First-principles data

We ran r2SCAN+rVV10 on NbOI2 [C2] (at 300 K) and found that its lattice thermal conductivity is 10 W/m·K, its lattice contribution to thermal conductivity in the isotopically pure limit is 10 W/m·K, its phonon thermal conductivity κph in grains of size 100 nm is 7.1 W/m·K, its phonon thermal diffusivity Dph is 7.3 mm²/s, its volumetric specific heat at constant volume is 1.38 MJ/(m³ K) and its anharmonic phonon linewidth as a percentage of phonon frequency (weighted by heat capacity) is 1.3.